DFT results

Q: What does r²SCAN+rVV10 give for PuK2Cl6 [P-1]?
A: The site-projected magnetic moment of Pu is 3.85 Bohr magnetons.

Task: estimate the DFT-HSE06 result for TaAgRb2S4 [Fddd].
Answer: calculated band gap 3.50 eV